First-principles data

## CuGeO3 in C2/m
HSE06+D3 results
remark: not the ground state
average spacing between adjacent layers: 6.869 angstrom